First-principles data

Within PET-OMat-S (machine-learned potential), Li2CaZnSb2 (P-4m2) is found to have a bulk modulus of 34 GPa.
the lanthanum magnesium molybdenum oxide La4MgMo2O12 (P-1) was studied in r2SCAN+U, where its bulk modulus equals 107 GPa.